formula, space group, system, functional, result
tetragonal ordered Ta0.5Nb0.5Sn2, "I422, No. 97", +3% biaxial strain in the (110) plane, HSE, density of states N(E) averaged over approximately EF ± 0.2 eV 0.476 states/eV per atom; ΔE vs. the undeformed cell 25.95 meV per atom; average in-plane stress (tensile positive) 5.919 GPa
tetragonal Pt3Nb2Ta, "P4/mmm, No. 123", -, PBEsol+SOC, density of states N(E) averaged over approximately EF ± 0.2 eV 0.619 states/eV per atom
hexagonal Ga2Au2HfLa, "P-6m2, No. 187", "(11-20) surface plane, 4.4 Å film", HSE, density of states N(E) averaged over approximately EF ± 0.2 eV 0.914 states/eV per atom
orthorhombic CoYGe2, "Cmcm, No. 63", "(100) surface plane, 10.2 Å film", optB86b-vdW, density of states N(E) averaged over approximately EF ± 0.2 eV 0.803 states/eV per atom
orthorhombic LiNiLa2Ge4, "Amm2, No. 38", -, MVS, density of states N(E) averaged over approximately EF ± 0.2 eV 0.315 states/eV per atom
orthorhombic CrNb5, "Cmmm, No. 65", -, r²SCAN, density of states N(E) averaged over approximately EF ± 0.2 eV 1.212 states/eV per atom
A15 Nb3Sb, -, -, AM05, density of states N(E) averaged over approximately EF ± 0.2 eV 0.584 states/eV per atom
La6RhSn2, P-62m, "(10-10) surface, 14.7 Å film", r2SCAN+D3(BJ)-ATM+SOC, density of states N(E) averaged over approximately EF ± 0.2 eV 1.052 states/eV per atom
BaCaIr2N2, P-4m2, -, rev-vdW-DF2, density of states N(E) averaged over approximately EF ± 0.2 eV 0.321 states/eV per atom
hexagonal Y3Ca, "P63/mmc, No. 194", "(10-10) surface plane, 12.6 Å film", GGA-PBEsol, density of states N(E) averaged over approximately EF ± 0.2 eV 1.979 states/eV per atom
tetragonal WNb, "P4/nmm, No. 129", -, GGA-PBEsol, density of states N(E) averaged over approximately EF ± 0.2 eV 0.568 states/eV per atom; mean carrier speed at the Fermi energy 7.573 10⁵ m/s; Voigt–Reuss–Hill shear modulus 98.25 GPa; Young's modulus (Voigt–Reuss–Hill average) 260.4 GPa; elastic modulus C11 419.4 GPa; elastic modulus C12 169.4 GPa
ScAu5Si, P4/mmm, -, SOGGA, density of states N(E) averaged over approximately EF ± 0.2 eV 0.459 states/eV per atom
1T-VTe2, -, -, LDA, density of states N(E) averaged over approximately EF ± 0.2 eV 0.868 states/eV per atom; mean carrier speed at the Fermi energy 2.484 10⁵ m/s; spin polarisation near the Fermi level 7.02 %; largest local spin magnetic moment μ_spin 0.675 μ_B
orthorhombic NiSi2P3, "Imm2, No. 44", -, r²SCAN, density of states N(E) averaged over approximately EF ± 0.2 eV 0.217 states/eV per atom
trigonal Hg2ZnSSe2, "P3m1, No. 156", -, HSE, density of states N(E) averaged over approximately EF ± 0.2 eV 0.299 states/eV per atom
tetragonal GaInZn2Sr, "I4mm, No. 107", -, r2SCAN-L, density of states N(E) averaged over approximately EF ± 0.2 eV 0.343 states/eV per atom